Calculated properties

YPb2 in Cmcm by r2SCAN meta-GGA => principal EFG component Vzz at the Y site 0.48 ×10²¹ V/m², EFG asymmetry parameter η at the Y site 0.32
CsMo6Se7 in R-3 by r2SCAN meta-GGA => principal EFG component Vzz at the Cs site 2.87 ×10²¹ V/m², EFG asymmetry parameter η at the Cs site 0.00, Cs NQCC (absolute value) 0.238 MHz, highest pure quadrupole resonance frequency of cesium 0.051 MHz